1. K$_{2}$MnGeTe$_{4}$ [I-42m, #121]: r²SCAN+rVV10 volume of the conventional unit cell (Z = 2) 512.5 Å³, volume per atom 32.03 Å³
2. AlSeCl [P-1, #2]: rVV10 unit cell volume (6 atoms) 157.5 Å³, volume per atom 26.25 Å³
3. TaMo$_{8}$ [I4/mmm, #139]: optB88-vdW unit cell volume (Z = 2) 290.9 Å³, volume per atom 16.16 Å³
4. InSnP [F-43m, #216]: MS2 volume of the conventional unit cell 319.3 Å³, number of formula units Z 4
5. C$_{10}$H$_{9}$N$_{3}$O$_{2}$S [P-1, #2]: r²SCAN+rVV10 unit-cell volume 491.0 Å³, number of formula units Z 2, volume per atom 9.820 Å³
6. NbO [Pm-3m, #221]: DFT-PBEsol cell volume V 73.62 Å³, number of formula units Z 3
7. LaCo$_{3}$ [R-3m, #166]: DFT-PBE unit cell volume (hexagonal axes, Z = 3) 213.8 Å³, volume per atom 17.82 Å³
8. AgGa$_{2}$SbTe$_{2}$ [I-4m2, #119]: DFT-PBEsol volume of the unit cell 354.4 Å³, number of formula units Z 2
9. Na$_{2}$ScSbSe$_{4}$ [P2/m, #10]: vdW-DF unit-cell volume 209.6 Å³, number of formula units Z 1
10. HgAl$_{2}$Se$_{2}$Te$_{2}$ [C2, #5]: DFT-r2SCAN unit cell volume (14 atoms) 414.9 Å³
11. Li$_{2}$BiNbO$_{6}$ [R-3, #148]: PET-MAD-S 1.6 (machine-learned potential) unit-cell volume (hexagonal axes, Z = 3) 334.4 Å³
12. Ta$_{2}$Si [I4/mcm, #140]: SG4 volume of the unit cell 190.3 Å³, number of formula units Z 4
13. ScTlGe [F-43m]: PET-MAD-S 1.6 (machine-learned potential) unit-cell volume 306.2 Å³, number of formula units Z 4
14. Mg$_{3}$WP$_{4}$ [P-1, #2]: r²SCAN+rVV10 conventional cell volume (80 atoms) 1442 Å³
15. Cs$_{3}$Bi$_{2}$Ta$_{3}$O$_{12}$ [R-3m, #166]: r²SCAN+rVV10 cell volume V (hexagonal axes, 60 atoms) 1206 Å³
16. Sr$_{2}$CoZnO$_{2}$Se$_{2}$ [P3m1, #156]: DFT-PBEsol (remark: not the ground state) conventional cell volume (Z = 1) 156.9 Å³
17. U$_{4}$Os$_{7}$Si$_{6}$ [Im-3m, #229]: DFT-r2SCAN conventional cell volume (Z = 2) 574.3 Å³
18. Sr$_{3}$Hf$_{3}$In$_{2}$C$_{2}$ [P-4m2, #115]: PET-OMat-S (machine-learned potential) conventional cell volume 236.1 Å³, number of formula units Z 1
19. PbS [Cmcm, #63]: r²SCAN+rVV10 unit cell volume 206.4 Å³, number of atoms in the cell 8
20. Ga$_{2}$Al$_{2}$P$_{3}$As [Pmm2, #25]: PBE+D4 unit cell volume 167.0 Å³, number of atoms in the cell 8
21. Mn$_{3}$Bi$_{2}$ [Ibam, #72]: DFT-r2SCAN unit-cell volume (20 atoms) 463.6 Å³
22. HfSiO$_{4}$ [P-42$_{1}$m, #113]: SevenNet-0 (machine-learned potential) conventional cell volume 123.9 Å³, number of formula units Z 2, volume per atom 10.32 Å³
23. RuCo$_{2}$NiSi$_{8}$ [C2/m, #12]: DFT-PBE volume of the conventional unit cell (Z = 2) 323.8 Å³, volume per atom 13.49 Å³
24. Ga3BAs4 [P-43m]: PBEsol+D3 cell volume V 161.0 Å³, number of atoms in the cell 8
25. Ag$_{2}$SO$_{2}$ [Fdd2, #43]: SevenNet-0 (machine-learned potential) conventional cell volume (Z = 8) 675.1 Å³
26. TiSi$_{2}$ [Fm-3m, #225]: AM05 conventional cell volume (12 atoms) 201.8 Å³
27. TmTa$_{5}$B$_{12}$ [R-3m, #166]: DFT-r2SCAN volume of the unit cell (hexagonal axes) 506.5 Å³, number of atoms in the cell 54
28. Y$_{2}$FeAlO$_{6}$ [Fm-3m, #225]: DFT-PBE unit-cell volume (40 atoms) 413.1 Å³
29. Lu$_{2}$AsTe [P6$_{3}$/mmc, #194]: MACE-MPA-0 (machine-learned potential) volume of the conventional unit cell (Z = 2) 202.4 Å³, volume per atom 25.31 Å³
30. Rh$_{8}$Li$_{3}$ZnGe$_{4}$ [I4/mmm, #139]: DFT-PBEsol cell volume V (Z = 2) 413.7 Å³, volume per atom 12.93 Å³
31. Tl$_{2}$Ba$_{4}$Cu$_{2}$HgO$_{10}$ [I4/mmm, #139]: DFT-r2SCAN cell volume V 643.3 Å³, number of formula units Z 2
32. AgAu$_{6}$Ga$_{2}$ [Amm2, #38]: DFT-r2SCAN unit cell volume (Z = 2) 314.5 Å³